Calculated properties

ScMgPd₂Ga₂ (P-3m1) was studied in r2SCAN, where its ρλ along the worst axis equals 10.2 ×10⁻¹⁶ Ω m².